First-principles data

## trigonal Al3BiPSb (space group P3m1)
LDA results
computed energy band gap: 0.0 eV

## ZrxMn1−xO2 (x = 0.938) (space group P2_1/c), random solid solution
HSE06 results
computed energy band gap: 3.2 eV

## tetragonal As2CuGa3Se2 (space group P-4m2)
r2SCAN results
computed energy band gap: 0.3 eV

## orthorhombic O6Rb2SeW (space group Pnma)
HSE06 results
computed energy band gap: 4.6 eV

## tetragonal Ti4WZn3 (space group P4/mmm)
LDA results
computed energy band gap: 0.0 eV

## MgCdS2 (space group P3m1), +1% biaxial strain in the (10-10) plane
B3PW91 results
computed energy band gap: 3.3 eV

## monoclinic C8H7NO2 (space group P2_1)
HSE06 results
computed energy band gap: 3.5 eV

## monoclinic Li4O5Ru (space group C2/c)
HSE06 results
computed energy band gap: 2.7 eV

## D022 NbPd3 (space group I4/mmm), at 2 GPa
mBEEF results
computed energy band gap: 0.0 eV

## rhombohedral ClCsHRb (space group R3m), +1.6% biaxial strain in the (0001) plane, other dimensions held
LDA (VWN) results
computed energy band gap: 2.8 eV

## Ni2Ga2O5 (space group C2/m)
r2SCAN+U results
computed energy band gap: 2.3 eV

## monoclinic Cl6Cs3NaRb2 (space group C2/m)
HSE06 results
computed energy band gap: 6.2 eV